crystal  symmetry  case  functional  result
Ca₂CuZn₂P₃  #194  at T = 300 K  r2SCAN  lattice thermal conductivity (a) 6.6 W/(m K); lattice thermal conductivity (b) 6.6 W/(m K); lattice thermal conductivity (c) 3.4 W/(m K)
Fe(TeO₃)F  #14  at T = 600 K  r2SCAN+U  lattice thermal conductivity 2.6 W/(m K); isotopically pure lattice thermal conductivity 2.6 W/(m K); lattice thermal conductivity in 100 nm grains 2.1 W/(m K); lattice thermal diffusivity 0.91 mm²/s; isochoric heat capacity 2.87 MJ/(m³ K); heat capacity weighted anharmonic linewidth percent of frequency 4.3